HISS run on Al8 Ir1 (I4/mmm, #139), (110) biaxial strain, ε∥ = -2.25%, ε⊥ = 0 finished: density of states within about 0.2 eV of the Fermi energy = 0.341 states/eV per atom, strain energy Es = 14.70 meV per atom, direction-averaged in-plane stress σip (positive for tension) = -7.353 GPa
r2SCAN+D3(BJ) run on Au1 Nb5 Pd4 (110) (P4/mmm, #123), 7.9 Å thick finished: density of states within about 0.2 eV of the Fermi energy = 0.941 states/eV per atom
AM05 run on Mo5 Ta3 (Amm2, #38) finished: density of states within about 0.2 eV of the Fermi energy = 0.540 states/eV per atom
r2SCAN run on B2 Nb1 Ti2 (P4/mbm, #127) finished: density of states within about 0.2 eV of the Fermi energy = 0.776 states/eV per atom
LDA run on Co3 Ir3 Mo1 Ti1 (P-4m2, #115) finished: density of states within about 0.2 eV of the Fermi energy = 0.705 states/eV per atom
N12 run on Ca1 Cu2 La1 Si4 (Amm2, #38) finished: density of states within about 0.2 eV of the Fermi energy = 0.303 states/eV per atom
PBEsol run on Cu2 Li2 Pd1 (R-3m, #166), fixed PdCu₂Zn₂ cell finished: density of states within about 0.2 eV of the Fermi energy = 0.266 states/eV per atom
LDA (VWN) run on L12 MnPt₃ (Pm-3m, #221), under biaxial strain of -1% in the (111) plane finished: density of states within about 0.2 eV of the Fermi energy = 0.877 states/eV per atom, average Fermi velocity = 3.808 10⁵ m/s, near-EF spin polarization = 32.14 %, largest single-site spin moment (m_max) = 3.674 Bohr magnetons [experimental value: unstrained MnPt3 (Pm-3m): ordered moment = 3.6 μB (for Mn)]
r2SCAN run on SrMn2Sb2 (P-3m1) (remark: not the ground state; doubtful: it relaxed to a cell whose proportions differ from the given one's by over 8%) finished: density of states within about 0.2 eV of the Fermi energy = 0.237 states/eV per atom, near-EF spin polarization = -58.64 %, largest single-site spin moment (m_max) = 4.582 Bohr magnetons
HSEsol run on Cr1 Pd4 (001) (I4/m, #87), 5.8 Å thick (remark: not the ground state) finished: density of states within about 0.2 eV of the Fermi energy = 0.394 states/eV per atom, near-EF spin polarization = 38.74 %, largest single-site spin moment (m_max) = 3.788 Bohr magnetons
r2SCAN run on ZrZnCu (P-6m2), on the lattice of ZrAuCu finished: density of states within about 0.2 eV of the Fermi energy = 0.646 states/eV per atom, average Fermi velocity = 4.299 10⁵ m/s, isotropically averaged Drude plasma energy = 4.667 eV, in-plane Drude plasma frequency = 3.225 eV, ħω_p,c = 6.674 eV, (ρλ)_avg over directions = 11.04 10⁻¹⁶ Ω m²
HSE12s run on Zr2CrAu (Fm-3m) (remark: doubtful: a missing or small moment may come from starting with too little spin, or none) finished: density of states within about 0.2 eV of the Fermi energy = 1.012 states/eV per atom, average Fermi velocity = 2.909 10⁵ m/s, VRH shear modulus G = 45.13 GPa, Hill-averaged Young's modulus = 122.6 GPa, c11 = 211.8 GPa, c12 = 110.0 GPa
r2SCAN+rVV10 run on Fe4PdPt3 (I4/mmm) finished: density of states within about 0.2 eV of the Fermi energy = 0.584 states/eV per atom, near-EF spin polarization = -57.73 %, largest single-site spin moment (m_max) = 3.274 Bohr magnetons
r2SCAN+D3(BJ)+SOC run on Cl6 Nb2 Zn1 (C2/m, #12), fixed Nb₂CdCl₆ cell finished: density of states within about 0.2 eV of the Fermi energy = 0.276 states/eV per atom
vdW-DF3-opt2 run on In1 S1 Sb1 Te2 (Cm, #8) finished: density of states within about 0.2 eV of the Fermi energy = 0.474 states/eV per atom
MS2 run on As1 Ga2 In1 Sb2 (P3m1, #156), under biaxial strain of -2.4% in the (0001) plane finished: density of states within about 0.2 eV of the Fermi energy = 0.078 states/eV per atom